DFT results

DFT (r2SCAN) predicts that La2ScMg6 (P6/mmm) has a shear modulus of 24.5 GPa, a Young's modulus of 60.5 GPa, a Poisson ratio of 0.24, a density of 3.23 g/cm³, a hydrostatic bulk modulus of 37.8 GPa and a universal anisotropy index of 0.35.

DFT (r2SCAN) predicts that tetragonal Ga3Zn4Sr2Ge (No. 115) has a formation energy of -0.39 eV per atom.